Calculated properties

[r²SCAN+rVV10] triclinic C₁₂H₁₀F₁₃IN₂S (space group P-1): theoretical least direct gap with spin-orbit coupling = 3.33 eV
[r2SCAN meta-GGA] MoTeO6 (space group R-3): theoretical least direct gap with spin-orbit coupling = 2.49 eV